Al<sub>3</sub>CuIr (#107); r2SCAN; cell volume V: 138.7 Å³; number of formula units Z: 2
Mn2Ga2Sn (P-3m1); optPBE-vdW; unit cell volume (5 atoms): 86.31 Å³